Calculations on LiNbO3-type MnTiO3 with PBE (remark: not the ground state) yield a net magnetic moment of 5.00 μB per formula unit.
Calculations on ZrAuIn (F-43m) with r²SCAN yield a net magnetic moment of 0.00 μB per formula unit.
Calculations on LiMoO2 (C2/m) with r²SCAN+U yield a net magnetic moment of 0.00 μB per formula unit.
Calculations on La2Ni16Al (R3m) with r²SCAN yield a net magnetic moment of 6.35 μB per formula unit.
Calculations on MnGa14SnAs16 (I-42m) with r²SCAN yield a net magnetic moment of 0.00 μB per formula unit.
With r²SCAN, we obtain for Mn4Ge3Si (R3) (remark: the magnetic order is undecided) a net magnetic moment of 9.09 μB per formula unit.
With MN15-L, we obtain for Fe5Co2Ni (F222) (remark: another spin order may be lower) a net magnetic moment of 18.62 μB per formula unit.
With HSE06, we obtain for Ba2SrFe2SnO9 (P-3m1) (remark: another spin order may be lower) a net magnetic moment of 8.00 μB per formula unit.
With r²SCAN, we obtain for Zr2PdN (Cmcm) a net magnetic moment of 0.00 μB per formula unit.
With r²SCAN, we obtain for Ra2FeNbO6 (I4/mmm) a net magnetic moment of 0.00 μB per formula unit.
Calculations on Fe4Co5Pt (Cmmm) with PBE (remark: another spin order may be lower) yield a net magnetic moment of 19.40 μB per formula unit.
Calculations on TlNbV2O8 (Pbcm) with r²SCAN yield a net magnetic moment of 0.00 μB per formula unit.
With r²SCAN+rVV10, we obtain for BaPbP2Se6 (Pc) a net magnetic moment of 0.00 μB per formula unit.
With LDA (VWN), we obtain for Mn5Fe2Pt3 (P4/mmm) (remark: another spin order may be lower) a net magnetic moment of 17.93 μB per formula unit.
With vdW-DF-C09, we obtain for Ca2IrInO6 (C2/m) (remark: another spin order may be lower) a net magnetic moment of 1.86 μB per formula unit.
Calculations on 1T-CrS2 with r²SCAN+rVV10 yield a net magnetic moment of 2.15 μB per formula unit.
Calculations on MgMn4Ge3 (P63/mmc) with r²SCAN yield a net magnetic moment of 7.30 μB per formula unit.
With PBEsol, we obtain for MnIrTe (F-43m) a net magnetic moment of 3.99 μB per formula unit.
With r²SCAN, we obtain for ScVN2 (P63/mmc) a net magnetic moment of 0.00 μB per formula unit.
Calculations on K2CoSiO4 (Pc) with PBE+U (remark: another spin order may be lower) yield a net magnetic moment of 3.00 μB per formula unit.
Calculations on Mn3PdPt2Ni6 (C2/m) with r²SCAN (remark: another spin order may be lower) yield a net magnetic moment of 16.41 μB per formula unit.
Calculations on TaVCo2Sb2 (P-4m2) with optB86b-vdW+SOC (remark: another spin order may be lower) yield a net magnetic moment of 2.01 μB per formula unit.
Calculations on EuPt2Sb2 (P4/nmm) with r²SCAN yield a net magnetic moment of 0.00 μB per formula unit.
With vdW-DF-cx, we obtain for haydeeite (Cu3Mg(OH)6Cl2) a net magnetic moment of 3.00 μB per formula unit.
With PBE, we obtain for Dy5Tl3 (P63/mcm) (remark: 4f moments left out) a net magnetic moment of 0.00 μB per formula unit.
With r²SCAN, we obtain for Pd2Co2Ni2SiGe2 (Pm) (remark: another spin order may be lower) a net magnetic moment of 2.62 μB per formula unit.
Calculations on Co2Fe (C2/c) with HSE06 (remark: another spin order may be lower) yield a net magnetic moment of 7.02 μB per formula unit.
Calculations on HfWFe2 (P4/mmm) with PBEsol (remark: another spin order may be lower) yield a net magnetic moment of 1.87 μB per formula unit.
Calculations on CaO2 (I4/mmm) with HSE06 yield a net magnetic moment of 0.00 μB per formula unit.
Calculations on SbBr2F (I-4) with PBE+D3 yield a net magnetic moment of 0.00 μB per formula unit.
With PBEsol+SOC, we obtain for Hf2VTiN4 (Pmm2) (remark: another spin order may be lower) a net magnetic moment of 0.71 μB per formula unit.
Calculations on Cu2MnGaTe4 (I-4) with PBEsol (remark: another spin order may be lower) yield a net magnetic moment of 4.0 μB per formula unit.